DFT results

FeMnGe [P63/mmc] was studied in r2SCAN meta-GGA (remark: doubtful), where its unit cell volume (Z = 2) equals 80.04 Å³.

Within GGA-PBEsol, Sn [Ia-3] is found to have a unit cell volume (16 atoms) of 503.1 Å³.

Bi3As [Cm] was studied in PET-OMat-S (machine-learned potential), where its volume of the unit cell equals 263.1 Å³ and its number of atoms in the cell equals 8.

wurtz-stannite SnCdLi2S4 was studied in r2SCAN+rVV10, where its cell volume V (Z = 2) equals 359.0 Å³ and its volume per atom equals 22.44 Å³.

NiAs-type AlAs [P63/mmc] was studied in MACE-MPA-0 (machine-learned potential), where its unit cell volume (Z = 2) equals 74.21 Å³.

Within HSE06 hybrid DFT, Ga4V3Ta [Cm] is found to have a volume of the conventional unit cell of 232.8 Å³ and a number of atoms in the cell of 16.

VInO3 [R3c] was studied in r2SCAN+U, where its volume of the conventional unit cell (hexagonal axes) equals 340.2 Å³, its number of formula units Z equals 6 and its volume per atom equals 11.34 Å³.

Within optB88-vdW, thallium arsenic selenide [R3m] is found to have a unit-cell volume (hexagonal axes) of 628.9 Å³ and a number of atoms in the cell of 21.

RhCeRbS3 [P21/m] was studied in r2SCAN+rVV10, where its volume of the unit cell (12 atoms) equals 318.2 Å³ and its volume per atom equals 26.52 Å³.

elemental silicon-XII was studied in GGA-PBE, where its volume of the unit cell (hexagonal axes, 24 atoms) equals 436.9 Å³.

Within GGA-PBEsol, CsRbLi2I4 [Imm2] is found to have a cell volume V (16 atoms) of 634.8 Å³ and a volume per atom of 39.68 Å³.

Within DFT-LDA, Zr3Zn2O8 [C2/m] is found to have a conventional cell volume (Z = 2) of 319.2 Å³.

Within PET-OMat-S (machine-learned potential), Sn2AuSrSi [I4mm] is found to have a unit cell volume (Z = 2) of 254.0 Å³.

Rb2Te5 [C2/m] was studied in r2SCAN meta-GGA, where its unit cell volume equals 565.1 Å³ and its number of formula units Z equals 2.

Within r2SCAN+D3(BJ), Sn2TiS2TeSe3 [Cm] is found to have a conventional cell volume of 455.3 Å³, a number of atoms in the cell of 18 and a volume per atom of 25.29 Å³.

BiRbCs2F6 [Fm-3m] was studied in GGA-PBEsol, where its conventional cell volume (40 atoms) equals 936.1 Å³.

Within GGA-PBEsol, Al2CuRh3 [P4/mmm] is found to have a conventional cell volume of 77.55 Å³, a number of atoms in the cell of 6 and a volume per atom of 12.92 Å³.

Within r2SCAN+rVV10, Hg2Mg3Se5 [Cmc21] is found to have a conventional cell volume of 1085 Å³ and a number of formula units Z of 4.

Within GFN1-xTB (tight binding), Ge3C [P3m1] is found to have a cell volume V (8 atoms) of 148.9 Å³.

AlGa2P3 [P3m1] was studied in PET-OMat-S+D3(BJ) (machine-learned potential), where its volume of the conventional unit cell (Z = 2) equals 242.7 Å³.

Within SevenNet-l3i5+D3(BJ) (machine-learned potential), PtHf2Se3STe2 [Cm] is found to have a volume of the unit cell of 437.6 Å³, a number of atoms in the cell of 18 and a volume per atom of 24.31 Å³.

Zn3OF4 [Cc] was studied in r2SCAN meta-GGA, where its cell volume (Z = 4) equals 371.5 Å³.

Within DFT-LDA, Al3AsSb2 [Imm2] is found to have a unit cell volume of 314.8 Å³ and a number of formula units Z of 2.

Within PET-OMAD-S (machine-learned potential), AlIn3GaN5 [R3m] is found to have a cell volume (hexagonal axes) of 409.4 Å³ and a number of formula units Z of 3.

Within PET-OMAD-S (machine-learned potential), molybdenum monophosphide [P-6m2] is found to have a unit cell volume of 28.15 Å³ and a number of formula units Z of 1.

Within r2SCAN meta-GGA, Zn3MgS4 [P-43m] is found to have a unit-cell volume of 162.4 Å³ and a number of formula units Z of 1.

Tl2SiS3 [P-1] was studied in r2SCAN meta-GGA, where its unit-cell volume (Z = 2) equals 326.3 Å³.

Within r2SCAN meta-GGA, NbAu2CuS4 [P-42m] is found to have a volume of the unit cell (8 atoms) of 191.5 Å³.

InTi2C MAX phase was studied in r2SCAN meta-GGA, where its volume of the unit cell (8 atoms) equals 120.6 Å³ and its volume per atom equals 15.07 Å³.

zinc(II) chloride [P42/nmc] was studied in vdW-DF-cx, where its unit-cell volume (Z = 2) equals 147.1 Å³.

Al2Ga2GeO8 [Cm] was studied in SevenNet-l3i5 (machine-learned potential), where its unit cell volume (Z = 2) equals 279.7 Å³.

HfTiMnNi [P4mm] was studied in OFR2, where its volume of the conventional unit cell equals 56.61 Å³ and its number of formula units Z equals 1.